Computed values

1. HfTiGe$_2$ (hafnium titanium germanide) (space group Pmma): PET-OMAD-S (machine-learned potential) cell volume 135.8 Å³, number of formula units Z 2
2. MgAu$_2$S$_2$ (magnesium gold sulfide) (space group P4$_1$2$_1$2): r2SCAN+rVV10 cell volume (Z = 4) 454.2 Å³